| Compound | Space group | Theory | Result |
|---|---|---|---|
| Ag2ZnF4 | Pbam | GGA-PBEsol | unit cell volume 181.0 Å³; number of formula units Z 2; volume per atom 12.93 Å³ |
| AgI3 | R-3m | MS0 | unit cell volume (hexagonal axes) 476.2 Å³; number of atoms in the cell 12 |
| CaCd2ZnTe4 | R3m | BEEF-vdW | unit cell volume (hexagonal axes) 896.5 Å³; number of formula units Z 3 |
| Cs2Rb2BeAs2 | R-3m | HSE | unit cell volume (hexagonal axes, 21 atoms) 870.5 Å³; volume per atom 41.45 Å³ |
| Sr2MgCu | Cmmm | r²SCAN | conventional cell volume 249.8 Å³; number of atoms in the cell 8; volume per atom 31.23 Å³ |
| Ga2AsBi | I-42d | LDA | volume of the conventional unit cell (Z = 4) 417.2 Å³ |
| CsCl-type MnRh | - | GGA-PBEsol | unit-cell volume 26.67 Å³; number of atoms in the cell 2 |
| Ba2HfS4 | I4/mmm | SevenNet-0+D3(BJ) (machine-learned potential) | unit-cell volume (14 atoms) 381.4 Å³ |